At the HSE03 level, Al4 Co2 Ni1 Ru1 (space group P4/mmm) (+2.4% isotropic strain within the (100) plane) shows a density of states within about 0.2 eV of the Fermi level of 0.236 states/eV per atom, a spin polarisation near the Fermi level of 8.77 % and a largest spin moment on one atom of 1.324 μB.
At the mBEEF level, S4 Te2 Ti3 (space group P-3m1) shows a density of states within about 0.2 eV of the Fermi level of 0.354 states/eV per atom.
According to PBEsol, Ga1 Ni2 Pd1 (space group P4/mmm) (+0.8% isotropic strain within the (110) plane) has a density of states within about 0.2 eV of the Fermi level of 0.915 states/eV per atom, a mean Fermi velocity of 2.534 10⁵ m/s, a spin polarisation near the Fermi level of -43.51 %, a largest spin moment on one atom of 0.349 μB, an energy relative to the unstrained cell of 1.610 meV/atom and a mean in-plane stress, positive in tension of 2.674 GPa.
According to HSE06, the (100) surface of Nb1 Sb1 Si1 (space group P4/nmm) (film 9.1 angstroms in thickness) has a density of states within about 0.2 eV of the Fermi level of 0.355 states/eV per atom.